First-principles data

Formula & Space group & Method & Net moment per formula unit [μB] \\
\hline
Sr$_3$RuSb$_3$ & P1 & r²SCAN & 0.00 \\